Crystal	Symmetry	Case	Functional	Remark	Result
Cu3AsSe4	Pmn21, orthorhombic	-	r2SCANh	-	total magnetic moment per atom 0.0 Bohr magnetons per atom
ε-tantalum nitride	P-62m, hexagonal	(10-11)-oriented surface, terminated by N over Ta	r2SCAN	-	perpendicular relaxation of the outermost nitrogen atoms away from the slab's central plane -0.11 Å
Ca3Rh6P5	Pmmn, orthorhombic	-	r2SCAN	-	mean atoms-in-molecules (AIM) charge on Ca 1.39 e; mean atoms-in-molecules (AIM) charge on Rh -0.32 e; mean atoms-in-molecules (AIM) charge on P -0.45 e
Pd4AgGaP	P4/mmm, tetragonal	-	PET-OMat-S (machine-learned potential)	-	compression modulus 144 GPa
Ag5Au6Ge	Immm, orthorhombic	-	r2SCAN	-	formation energy from the elements 0.0 eV/atom
Li4PbNiO6	C2, monoclinic	-	r2SCAN+U	-	electron occupation of the 6s subshell per lead atom 0.9; occupied Pb 6s band center relative to the valence band maximum -6.78 eV; electron occupation of the 6p subshell per lead atom 0.9; occupied Pb 6p band center relative to the valence band maximum -3.40 eV; electron occupation of the 3d subshell per nickel atom 8.0; occupied Ni 3d band center relative to the valence band maximum -3.40 eV
La5YAg4	P4/mmm, tetragonal	-	r2SCAN	-	cell volume per atom 30 Å^3/atom
Li3PaSn2S6	C2/m, monoclinic	-	r2SCAN shifted to the HSE06 gap	-	computed absorption threshold measured from the band-gap energy 0.56 eV; E_onset (direct absorption, α = 10/μm) 2.73 eV; absorption coefficient at 589 nm from direct transitions 0.27 per μm; photovoltaic efficiency limit of a 0.5 μm film from direct optical transitions 13.2 %
Zr3Mn2	C2/c, monoclinic	-	r2SCAN	-	μ_Mn 3.45 μB
HfZrCTe	P-3m1, trigonal	-	r2SCAN	-	main component V_zz of the EFG tensor at Hf 6.72 ×10²¹ V/m²; EFG asymmetry parameter η at the Hf site 0.00; absolute value of the nuclear quadrupole coupling constant of hafnium 548 MHz; highest pure quadrupole resonance frequency of hafnium 117 MHz; main component V_zz of the EFG tensor at Zr 3.51 ×10²¹ V/m²; EFG asymmetry parameter η at the Zr site 0.00
Mg6IrAu5	Cmmm, orthorhombic	-	r2SCAN	metallic, and in good metals electrons carry most of the heat	B/G ratio 3.62; longitudinal wave velocity 3.57 km/s; transverse elastic wave velocity v_t 1.60 km/s; average speed of sound 1.81 km/s; Θ_D 210 K; κ_min 0.57 W m⁻¹ K⁻¹
PbBi2Po4	R-3m, rhombohedral	free-standing 2D crystal, 1-layer	LDA	-	energy of cleavage 0.4 J m⁻²